* Sc<sub>3</sub>AlN<sub>4</sub> (scandium aluminum nitride) (#11): DFT (r2SCAN) conventional cell volume 171.0 Å³, number of formula units Z 2
* NpCo<sub>2</sub>Ge<sub>2</sub> (neptunium cobalt germanide) (#139): DFT (r2SCAN) (remark: doubtful: the cell isn't fully relaxed) unit-cell volume (Z = 2) 157.9 Å³
* ZnCrF<sub>4</sub> (zinc chromium fluoride) (#2): r2SCAN+U unit-cell volume 957.1 Å³, number of formula units Z 13, volume per atom 12.27 Å³
* ZnMgHF<sub>3</sub> (#63): DFT-PBEsol unit cell volume 258.6 Å³, number of formula units Z 4
* LiYS<sub>2</sub> (lithium yttrium sulfide) (#141): DFT-PBEsol unit cell volume (Z = 4) 317.5 Å³, volume per atom 19.84 Å³
* MgCd<sub>2</sub>ZnS<sub>4</sub> (magnesium cadmium zinc sulfide) (#111): hybrid DFT (HSE06) volume of the unit cell 186.5 Å³, number of formula units Z 1, volume per atom 23.31 Å³
* Sc<sub>6</sub>Li<sub>2</sub>Sb<sub>3</sub>Te<sub>6</sub> (#12): DFT (r2SCAN) volume of the conventional unit cell (34 atoms) 921.7 Å³
* SrCaGe (strontium calcium germanide) (#216): OFR2 unit-cell volume 399.0 Å³, number of formula units Z 4
* Ta-W-Mo compound Ta<sub>2</sub>WMo<sub>6</sub> (#12): HSE12s cell volume 286.0 Å³, number of formula units Z 2
* Sn-Pb compound SnPb<sub>3</sub> (#156): PET-OMAD-S (machine-learned potential) unit-cell volume 158.7 Å³, number of formula units Z 1, volume per atom 39.66 Å³
* ordered Mg<sub>0.5</sub>Zn<sub>0.5</sub>O (#160): MACE-MPA-0 (machine-learned potential) volume of the unit cell (hexagonal axes, 24 atoms) 295.7 Å³
* BiLa<sub>6</sub>P<sub>2</sub>S<sub>3</sub> (#12): r2SCAN+rVV10 unit cell volume 668.6 Å³, number of atoms in the cell 24
* Cu-Ru compound Cu<sub>8</sub>Ru (#139): DFT (r2SCAN) unit cell volume 211.7 Å³, number of formula units Z 2, volume per atom 11.76 Å³
* ordered PtGe<sub>0.5</sub>Si<sub>0.5</sub> (#31): PET-OMat-S (machine-learned potential) unit cell volume (8 atoms) 128.5 Å³
* Hf-Ti-Ni compound HfTiNi<sub>4</sub> (#216): DFT (r2SCAN) unit cell volume 308.6 Å³, number of formula units Z 4
* MgZn<sub>5</sub>O<sub>6</sub> (magnesium zinc oxide) (#157): MACE-MPA-0 (machine-learned potential) conventional cell volume 148.3 Å³, number of atoms in the cell 12, volume per atom 12.36 Å³
* Cr3Si (Pm-3n): DFT (r2SCAN) unit cell volume 91.52 Å³, number of atoms in the cell 8, volume per atom 11.44 Å³
* CoRuSi<sub>2</sub> (cobalt ruthenium silicide) (#99): DFT-PBE conventional cell volume 49.47 Å³, number of formula units Z 1
* TaVMo2 (Cmmm): HISS cell volume 122.9 Å³, number of formula units Z 2
* fcc platinum: DFT-PBE unit cell volume 62.52 Å³, number of atoms in the cell 4
* Cs2LaCeS4 (P-3m1): r2SCAN+rVV10 unit cell volume 254.5 Å³, number of atoms in the cell 8
* Sm-Co-Ga compound SmCoGa<sub>5</sub> (#123): DFT (r2SCAN) cell volume V (Z = 1) 121.6 Å³
* PbCdS<sub>2</sub> (lead cadmium sulfide) (#156): DFT (r2SCAN) unit cell volume 119.8 Å³, number of formula units Z 1
* Ba<sub>2</sub>Ca<sub>2</sub>Zn<sub>2</sub>AsPBi<sub>2</sub> (#8): DFT-PBEsol volume of the unit cell 569.1 Å³, number of atoms in the cell 20